Computed values

## Nb5TaC3Se6 (Cm, No. 8)
rVV10 results
atomic volume: 17.9 Å^3/atom

## Au4Ag4Cu (I4/mmm, No. 139)
DFT-r2SCAN results
EFG tensor eigenvalue Vzz for Cu: -1.01 ×10²¹ V/m²
asymmetry parameter η of the Cu EFG tensor: 0.00
Cu quadrupolar coupling constant CQ (absolute value): 5.39 MHz
Cu NQR frequency ν_NQR (highest line): 2.70 MHz
EFG tensor eigenvalue Vzz for Ag: 2.15 ×10²¹ V/m²
asymmetry parameter η of the Ag EFG tensor: 0.27

## amorphous Ge44S32Te24
r²SCAN+rVV10 results
remark: a learned potential made the glass
dens.: 4.397 g/cm³
Young's modulus E: 26.669 GPa
mean coordination number: 2.850
mean bond length ⟨d⟩: 2.472 Å
E_form: -0.096 eV/atom

## WMoB2 (I41md)
DFT-r2SCAN results
W 5d partial density of states at the Fermi level per eV per W atom: 0.46
Mo 4d partial density of states at the Fermi level per eV per Mo atom: 0.55
B 2p partial density of states at the Fermi level per eV per B atom: 0.077

## NpPdBaS3 (P21/m, No. 11)
DFT-HSE06 results
theoretical bandgap energy: 0.00 eV

## AgPd6Ti (P4/mmm, No. 123)
DFT-r2SCAN results
remark: metallic, and in good metals electrons carry most of the heat
B/G: 3.19
longitudinal sound velocity: 4.74 km/s
shear wave velocity: 2.23 km/s
Debye sound velocity vD: 2.51 km/s
ΘD: 302 K
minimum phonon thermal conductivity: 0.84 W m⁻¹ K⁻¹

## ZrMgY2 (P4/mmm, No. 123)
DFT-r2SCAN results
K0: 47 GPa

## SnHfTe3 (Pnma, No. 62)
r²SCAN+rVV10 shifted to the HSE06 gap results
theoretical onset–gap separation (E_onset − E_gap): 0.22 eV
absorption threshold for vertical transitions at α = 10 μm⁻¹: 1.37 eV
α at 589 nm (direct transitions only): 20 per μm
ideal solar cell efficiency for a 0.5 μm thick absorber with direct absorption only: 20.4 %

## LiBi2IrO6 (P21/c)
DFT-r2SCAN results
total magnetic moment per atom: 0.00 Bohr magnetons per atom

## NiFe3B2 (Fmm2, No. 42)
DFT-PBEsol results
longitudinal sound velocity vl (polycrystalline): 7.399 km/s
transverse sound velocity vt of the polycrystalline aggregate: 4.053 km/s
Debye temperature from elastic constants: 655.4 K

## MgO2 (Pa-3)
DFT-r2SCAN results
remark: The zero-point shift is larger than 1.5 eV, far beyond any that we have tested, so it's doubtful
constant-volume temperature coefficient of the bandgap at 300 K: -1.17 meV/K
band gap ZPR at fixed lattice parameters: -1925 meV
vibrational correction to the static bandgap at 300 K without lattice expansion: -2053 meV

## GdNO5H2 (P21, No. 4)
r²SCAN+rVV10 results
elastic constant C46: 2.6 GPa

## Ca3SSe2 (P-3m1, No. 164), at a pressure of 0.5 GPa
DFT-r2SCAN results
theoretical min. direct gap: 3.375 eV

## Sc4As2PS (P2/m, No. 10)
DFT-r2SCAN results
real permittivity ε′ at 633 nm: 8.7
imaginary part of the dielectric function at 633 nm: 8.7

## yttrium oxide fluoride (P21/c, No. 14), F_i center
DFT-HSE06 results
remark: further charges may be stable
(1−/0) defect level above the top of the valence band: 0.76 eV
(1−/0) defect level below the bottom of the conduction band: 5.89 eV

## Nb4Ag2O11 (Cc, No. 9)
DFT-r2SCAN results
E_hull: 4 meV atom⁻¹
cohesive energy per atom: 6.11 eV/atom
crystallographic density Dx: 6.09 g/cm³

## PtAgTeO6 (C2/c, No. 15)
DFT-r2SCAN results
EFG tensor eigenvalue Vzz for Ag: -11.5 ×10²¹ V/m²
asymmetry parameter η of the Ag EFG tensor: 0.28
EFG tensor eigenvalue Vzz for Te: 8.36 ×10²¹ V/m²
asymmetry parameter η of the Te EFG tensor: 0.55

## ML WSi2N4/W(110) interface
r²SCAN+rVV10 results
work of separation without relaxation: 0.429 J/m²
interface distance d: 3.42 Å
contact work function: 4.90 eV
vacuum level change (sheet-covered minus bare surface): -0.971 eV

## BiSn2Pt3 (Cmcm, No. 63), Sn-119 Moessbauer spectrometry
DFT-r2SCAN results
chemical isomer shift of tin relative to SnO2 or CaSnO3: 1.76 mm/s
quadrupole splitting ΔEQ of Sn: -0.43 mm/s
EFG tensor eigenvalue Vzz for Sn: 5.11 ×10²¹ V/m²
asymmetry parameter η of the Sn EFG tensor: 0.21

## Mo2TiS6 (Cm, No. 8)
rev-vdW-DF2 results
atomic volume: 17.9 Å^3/atom

## Cu2BiBr6 (P-1, No. 2)
r²SCAN+U+rVV10 results
ΘCW: 205 K

## ZnNi2Sc2 (Immm, No. 71), (010) plane strained biaxially by -2.25%
DFT-r2SCAN results
longest Zn–neighbour distance in the first coordination sphere: 2.463 Å
relative change in the (010) interplanar spacing: 2.016 %

## Lu2SiAt2 (R-3m)
r²SCAN+rVV10 results
atomic volume: 31.9 Å^3/atom

## CaBe2Ge2 (P4/nmm)
DFT-r2SCAN results
shear modulus: 58.0 GPa
elastic modulus: 140 GPa
Poisson's ratio: 0.21
crystallographic density Dx: 4.27 g/cm³
bulk modulus (K): 79.8 GPa
Ranganathan–Ostoja-Starzewski anisotropy index: 0.28
measured: density = 4.21 g/cm³ (CaBe2Ge2 type, X-ray diffraction)

## IrBiSe (P213, No. 198)
HSE06 + SOC results
intrinsic conductivity normalised by the relaxation time τ at 600 K: 0.00071 ×10¹⁸ per Ω m s
intrinsic conductivity normalised by the relaxation time τ at 900 K: 0.034 ×10¹⁸ per Ω m s

## OsCs2Br5Cl (I4mm, No. 107)
r²SCAN+rVV10 results
E_hull: 1 meV atom⁻¹
cohesive energy per atom: 3.30 eV/atom
crystallographic density Dx: 5.06 g/cm³
spin-orbit-corrected formation energy per atom: -1.205 eV/atom

## Sr2Pd3In6 (P-62m)
DFT-r2SCAN results
interband contribution to ε2 at 0.5 eV: 34
interband contribution to ε2 at 0.75 eV: 34
interband contribution to ε2 at 1 eV: 56
interband contribution to ε2 at 1.25 eV: 44
interband contribution to ε2 at 1.5 eV: 21
interband contribution to ε2 at 2 eV: 13

## antiperovskite AlEr3C, n-type conduction
DFT-HSE06 results
thermopower at 600 K for a doping level of 1e+18 cm⁻³: -31 μV/K
thermopower at 600 K for a doping level of 1e+19 cm⁻³: -32 μV/K
thermopower at 600 K for a doping level of 1e+20 cm⁻³: -41 μV/K
thermopower at 600 K for a doping level of 1e+21 cm⁻³: -44 μV/K

## KSe3 (C2, No. 5), n-type conduction
HSE06 + SOC results
thermopower at 900 K for a doping level of 1e+18 cm⁻³: -661 μV/K
thermopower at 900 K for a doping level of 1e+19 cm⁻³: -483 μV/K
thermopower at 900 K for a doping level of 1e+20 cm⁻³: -291 μV/K
thermopower at 900 K for a doping level of 1e+21 cm⁻³: -114 μV/K

## zinc-blende Si0.5Ge0.5, V_Ge-Sb_Si complex, ordered alloy
DFT-r2SCAN results
remark: Sb_Si–v_Ge(-1) can rearrange into a lower defect; Sb_Si–v_Ge can rearrange into a lower defect; v_Ge(-2) can rearrange into a lower defect
Eb (Sb_Si^1+ + V_Ge^2- → (Sb_Si-V_Ge)^1-, > 0 is attractive): 1.98 eV

## TiCo10B3 (Fm-3m)
DFT-r2SCAN results
theoretical bandgap energy: 0.00 eV

## La4NiIr3 (Pm)
DFT-PBEsol results
electronic DOS in a window of about ±0.4 eV centered on the Fermi energy: 0.951 states/eV per atom
Voigt–Reuss–Hill shear modulus: 13.25 GPa
Young's modulus E in the Hill approximation: 36.27 GPa
max. Γ phonon freq. (computed cell): 273.8 cm^-1
ΔE_mix vs. R-3m LaIr and R-3m LaNi: -19.94 meV atom⁻¹
Poisson's ratio (Voigt–Reuss–Hill average): 0.369